DFT results

* A-site-ordered Mn₂LaBaO₆: PBE+U volume of the unit cell (10 atoms) 123.6 Å³
* yttrium titanium silicide YTiSi₃ [P6₃/mmc, no. 194]: r2SCAN meta-GGA volume of the conventional unit cell (10 atoms) 180.6 Å³, volume per atom 18.06 Å³